| crystal | space group | case | functional | result |
|---|---|---|---|---|
| tetragonal LaAg4Zn2 | I4/mmm | - | DFT-r2SCAN | bare conduction-electron plasma energy Ep 4.95 eV; minimum Drude plasma frequency over polarization directions 4.76 eV; lowest-energy plasmon 10.14 eV; localized surface plasmon resonance quality factor −ε1/ε2 at 633 nm 0.40; solar absorptance at zero transmittance 34 %; light transmittance τv of a 10 nm layer 26 % |
| CoPt3 | P-6m2 | - | DFT-r2SCAN | real part of the dielectric constant at a wavelength of 633 nm -14; imaginary part of the dielectric function at 633 nm 22 |
| cubic ScRhS | F-43m | - | DFT-PBEsol | cell volume per atom 17 Å³ per atom |
| TaVO4 | I41md | - | r2SCAN+U | bulk modulus B0 231 GPa |
| Yb2BeSi3 | Fmmm | - | DFT-r2SCAN | product of resistivity and electron mean free path along the least favourable axis 23.3 ×10⁻¹⁶ Ω m² |
| rhombohedral Bi3InSe6 | R3m | - | r2SCAN+rVV10 | vibrational free energy F_vib at T = 50 K 19 meV atom⁻¹; vibrational free energy F_vib at T = 100 K 11 meV atom⁻¹; vibrational free energy F_vib at T = 200 K -18 meV atom⁻¹; vibrational free energy F_vib at T = 298 K -58 meV atom⁻¹; vibrational free energy F_vib at T = 600 K -228 meV atom⁻¹; vibrational free energy F_vib at T = 1000 K -512 meV atom⁻¹ |
| tetragonal BaCa4S5 | I4/mmm | - | DFT-r2SCAN | density ρ 2.99 g/cc; formation energy with respect to competing phases 79 meV atom⁻¹; E_coh per atom 4.88 eV atom⁻¹ |
| rhombohedral Sr2NBr(0001) slab | R-3m | outermost layer a half-occupied layer of Br, subsurface Sr, from the bulk band edges | DFT-r2SCAN | surface electron affinity (EA) 3.0 eV |